Computed values

LiBiO3 (space group R-3) by revPBE → unit cell volume (hexagonal axes, Z = 6) 415.4 Å³, volume per atom 13.85 Å³
UMnGa5 (space group P4/mmm) by r2SCAN → unit cell volume (Z = 1) 128.1 Å³
HfTiN (space group Pmn21) by PET-MAD-S 1.6 (machine-learned potential) → unit cell volume 82.59 Å³, number of atoms in the cell 6, volume per atom 13.77 Å³
GaGeP (space group P3m1) by r2SCAN+D3(BJ) → unit cell volume 125.1 Å³, number of atoms in the cell 6, volume per atom 20.85 Å³
LiLaTiO4 (space group P4/nmm) by PET-OMAD-S (machine-learned potential) (remark: doubtful: it relaxed to a cell whose proportions differ from the given one's by over 8%) → unit cell volume (Z = 2) 167.8 Å³
bismuth arsenide (space group Fm-3m) by r2SCAN+rVV10 → unit cell volume 212.0 Å³, number of formula units Z 4, volume per atom 26.50 Å³
BeCd3S2Se2 (space group R3m) by r2SCAN → unit cell volume (hexagonal axes) 578.8 Å³, number of formula units Z 3
titanium dichloride (space group Fmm2) by HSE06+D3 → unit cell volume 229.7 Å³, number of formula units Z 4
K2Eu(CO3)2 (space group R-3m) by r2SCAN → unit cell volume (hexagonal axes, 33 atoms) 489.1 Å³, volume per atom 14.82 Å³
Mg5Ta4O15 (space group P1) by r2SCAN → unit cell volume (Z = 1) 262.6 Å³
LiAlGe (space group P4/nmm) by PW91 → unit cell volume 111.1 Å³, number of atoms in the cell 6
silver nitrite (space group Imm2) by LDA → unit cell volume (Z = 2) 97.46 Å³
τ-manganese aluminum (space group P4/mmm) by BEEF-vdW → unit cell volume 26.51 Å³, number of atoms in the cell 2
Zr4PbGe (space group Imma) by HISS → unit cell volume (Z = 4) 522.3 Å³
Ga5Al2SbAs6 (space group R3m) by PET-OMAD-S+D3(BJ) (machine-learned potential) → unit cell volume (hexagonal axes) 958.0 Å³, number of formula units Z 3
NaAl(CO3)2 (space group R-3) by r2SCAN → unit cell volume (hexagonal axes) 290.7 Å³, number of formula units Z 3
RaAgSF (space group P4/nmm) by r2SCAN → unit cell volume (8 atoms) 179.0 Å³
Ti2CoGa3 (space group P4/mmm) by SOGGA → unit cell volume 82.83 Å³, number of formula units Z 1
matlockite-type SrFCl (space group P4/nmm) by MACE-MPA-0 (machine-learned potential) → unit cell volume 122.5 Å³, number of formula units Z 2
CuZn2AlS4 (space group Pnma) by r2SCAN+rVV10 → unit cell volume 610.6 Å³, number of atoms in the cell 32
V4SiB4 (space group Immm) by r2SCAN → unit cell volume 167.6 Å³, number of atoms in the cell 18
KLiAg2Cl4 (space group I222) by r2SCAN+rVV10 → unit cell volume 369.6 Å³, number of formula units Z 2
AlScSi2O7 (space group C2) by MACE-MPA-0 (machine-learned potential) → unit cell volume 236.7 Å³, number of formula units Z 2
YBCl (space group Cmcm) by r2SCAN+rVV10 → unit cell volume 236.4 Å³, number of formula units Z 4